DFT results

1. calomel (mercury monochloride): RPBE (remark: it relaxed far from the starting structure) conventional cell volume (8 atoms) 359.9 Å³, volume per atom 44.99 Å³
2. BiVSe2Te2 (P2/m): PBE+D3(BJ) conventional cell volume 157.6 Å³, number of formula units Z 1, volume per atom 26.26 Å³
3. CoNi3 (P4/mmm): r2SCAN meta-GGA conventional cell volume (4 atoms) 42.20 Å³
4. Mg2ZnAs2 (P3m1): PET-MAD-S 1.6 (machine-learned potential) conventional cell volume 100.4 Å³, number of formula units Z 1
5. ordered SnSe0.5S1.5 (R-3m): PET-OMAD-S (machine-learned potential) conventional cell volume (hexagonal axes, 36 atoms) 851.6 Å³
6. LuCuTe2 (R-3m): r²SCAN+rVV10 conventional cell volume (hexagonal axes, Z = 3) 304.2 Å³, volume per atom 25.35 Å³
7. Sr2ZrSnO6 (P4/m): MACE-MPA-0 (machine-learned potential) conventional cell volume 140.8 Å³, number of formula units Z 1
8. Na3Sm2Er3Cl18 (Pm): r²SCAN+rVV10 conventional cell volume (Z = 1) 588.1 Å³
9. Be12Ti (I4/mmm): DFT (PBEsol) conventional cell volume 220.4 Å³, number of atoms in the cell 26
10. In6P5As (Pm): GFN1-xTB (tight binding) conventional cell volume (Z = 1) 322.2 Å³
11. low-temperature LaIr2Si2: r²SCAN+rVV10 conventional cell volume (10 atoms) 174.9 Å³
12. Ca2CuAsF2 (P63/mmc): r2SCAN meta-GGA conventional cell volume (Z = 2) 204.7 Å³